DFT results

[r²SCAN] CeCoZn in Pnma: conventional cell volume (12 atoms) = 208.3 Å³, volume per atom = 17.36 Å³
[HSE] Ge2Sn3 in R3m: unit cell volume (hexagonal axes) = 900.8 Å³, number of formula units Z = 6